Calculated properties

yttrium rhodium tin silicide (Y2RhSnSi) (C2/m, no. 12) by r2SCAN meta-GGA => K0 94 GPa
yttrium germanide (YGe2) (Cmcm, no. 63) by AM05 => calculated bandgap energy 0.00 eV; vs experiment: YGe2 (phase not stated): band gap = 0 eV (a metal, no gap)
zinc cobalt chloride (ZnCoCl4) (C222_1, no. 20) by r²SCAN+U+rVV10 shifted to the HSE06 gap => refractive index along the a axis at 589 nm 1.78, refractive index nb at 589 nm 1.78, index of refraction along c at a wavelength of 589 nm 1.80
rubidium thallium zinc chloride (RbTl2ZnCl5) (I4/mcm, no. 140) by r²SCAN+rVV10 => Rb 4p orbital occupancy per atom 6.0, centroid of the occupied Rb 4p PDOS (E_VBM = 0) -9.30 eV, Tl 6s orbital occupancy per atom 1.9, centroid of the occupied Tl 6s PDOS (E_VBM = 0) -3.12 eV, Tl 6p orbital occupancy per atom 0.8, Zn 3d orbital occupancy per atom 10